[r2SCAN, with a core hole] ZrSe2S (P2_1/m, no. 11), element: S: site-averaged sulfur 2p3/2 XPS binding energy calculated with a core hole = 160.55 eV, maximum S 2p3/2 BE difference between sites = 0.00 eV